Simulation summary

Within r²SCAN, Ba2BiIrO6 (space group Fm-3m) (remark: has imaginary modes; may be too low, without LO-TO splitting) is found to have an ω_max of 720 cm⁻¹.
Within r2SCAN+rVV10, IOF3 (space group P212121) is found to have an ω_max of 848 cm⁻¹, a highest longitudinal-optic mode frequency at the Brillouin zone centre of 848 cm⁻¹, a phonon band center of 296 cm⁻¹, a Debye temperature from the first moment of the phonon density of states of 567 K, a max. phononic bandgap width of 75 cm⁻¹ and a zero-point energy of 55.0 meV per atom.
rhombohedral NdOF (space group R-3m) was studied in r²SCAN, where its ω_max equals 554 cm⁻¹, its highest longitudinal-optic mode frequency at the Brillouin zone centre equals 554 cm⁻¹, its phonon band center equals 274 cm⁻¹, its Debye temperature from the first moment of the phonon density of states equals 526 K, its max. phononic bandgap width equals 0 cm⁻¹ and its zero-point energy equals 51.0 meV per atom.
Within r2SCAN+U, YCrO4 (space group I4122) is found to have an ω_max of 941 cm⁻¹, a phonon band center of 377 cm⁻¹, a Debye temperature from the first moment of the phonon density of states of 723 K, a max. phononic bandgap width of 269 cm⁻¹, a zero-point energy of 70.1 meV per atom and a cv at 298 K of 0.548 J/g·K.
InGaO3 (space group R-3) was studied in r²SCAN, where its ω_max equals 666 cm⁻¹, its phonon band center equals 353 cm⁻¹, its Debye temperature from the first moment of the phonon density of states equals 677 K, its max. phononic bandgap width equals 0 cm⁻¹, its zero-point energy equals 65.6 meV per atom and its cv at 298 K equals 0.414 J/g·K.
LaCuHf2N4 (space group Cmcm) was studied in r²SCAN, where its ω_max equals 747 cm⁻¹, its highest longitudinal-optic mode frequency at the Brillouin zone centre equals 747 cm⁻¹, its phonon band center equals 310 cm⁻¹, its Debye temperature from the first moment of the phonon density of states equals 596 K, its max. phononic bandgap width equals 31 cm⁻¹ and its zero-point energy equals 57.7 meV per atom.
KAlP4O12 (space group C2/m) was studied in r²SCAN, where its ω_max equals 1355 cm⁻¹, its highest longitudinal-optic mode frequency at the Brillouin zone centre equals 1340 cm⁻¹, its phonon band center equals 537 cm⁻¹, its Debye temperature from the first moment of the phonon density of states equals 1031 K, its max. phononic bandgap width equals 75 cm⁻¹ and its zero-point energy equals 99.9 meV per atom.
TlTbTe2 (space group R-3m) was studied in r2SCAN+rVV10, where its ω_max equals 161 cm⁻¹, its highest longitudinal-optic mode frequency at the Brillouin zone centre equals 161 cm⁻¹, its phonon band center equals 82 cm⁻¹, its Debye temperature from the first moment of the phonon density of states equals 157 K, its max. phononic bandgap width equals 0 cm⁻¹ and its zero-point energy equals 15.2 meV per atom.
Within r2SCAN+U, Zn2WO4 (space group C2/c) is found to have an ω_max of 885 cm⁻¹, a highest longitudinal-optic mode frequency at the Brillouin zone centre of 878 cm⁻¹, a phonon band center of 329 cm⁻¹, a Debye temperature from the first moment of the phonon density of states of 631 K, a max. phononic bandgap width of 97 cm⁻¹ and a zero-point energy of 61.2 meV per atom.
Within r²SCAN, YAG (Y3Al5O12) (space group Ia-3d) is found to have an ω_max of 868 cm⁻¹, a phonon band center of 434 cm⁻¹, a Debye temperature from the first moment of the phonon density of states of 833 K, a max. phononic bandgap width of 40 cm⁻¹, a zero-point energy of 80.8 meV per atom and a cv at 298 K of 0.584 J/g·K. When Y3Al5O12 (Ia-3d) is measured, the Debye temperature is 747 K (garnet, from elastic constants).
NiAuF (space group Pmn21) was studied in r²SCAN, where its ω_max equals 447 cm⁻¹, its phonon band center equals 188 cm⁻¹, its Debye temperature from the first moment of the phonon density of states equals 361 K, its max. phononic bandgap width equals 40 cm⁻¹, its zero-point energy equals 35.0 meV per atom and its cv at 298 K equals 0.250 J/g·K.
Ba2AuScO6 (space group Fm-3m) was studied in r²SCAN, where its ω_max equals 737 cm⁻¹, its phonon band center equals 300 cm⁻¹, its Debye temperature from the first moment of the phonon density of states equals 576 K, its max. phononic bandgap width equals 168 cm⁻¹, its zero-point energy equals 55.9 meV per atom and its cv at 298 K equals 0.333 J/g·K.
CuC2NH2Br (space group P-1) was studied in r2SCAN+rVV10, where its ω_max equals 3180 cm⁻¹, its phonon band center equals 853 cm⁻¹, its Debye temperature from the first moment of the phonon density of states equals 1636 K, its max. phononic bandgap width equals 1543 cm⁻¹, its zero-point energy equals 158.6 meV per atom and its cv at 298 K equals 0.497 J/g·K.
Within r²SCAN, mu-phase Ta7Fe6 is found to have an ω_max of 338 cm⁻¹, a phonon band center of 176 cm⁻¹, a Debye temperature from the first moment of the phonon density of states of 338 K, a max. phononic bandgap width of 0 cm⁻¹, a zero-point energy of 32.7 meV per atom and a cv at 298 K of 0.189 J/g·K.
Within r²SCAN, Ba5Au2O8 (space group I4/mmm) is found to have an ω_max of 579 cm⁻¹, a highest longitudinal-optic mode frequency at the Brillouin zone centre of 571 cm⁻¹, a phonon band center of 241 cm⁻¹, a Debye temperature from the first moment of the phonon density of states of 462 K, a max. phononic bandgap width of 26 cm⁻¹ and a zero-point energy of 44.8 meV per atom.
Within r²SCAN, Nb2B3 (space group Cmcm) is found to have an ω_max of 785 cm⁻¹, a phonon band center of 447 cm⁻¹, a Debye temperature from the first moment of the phonon density of states of 857 K, a max. phononic bandgap width of 161 cm⁻¹, a zero-point energy of 83.1 meV per atom and a cv at 298 K of 0.388 J/g·K.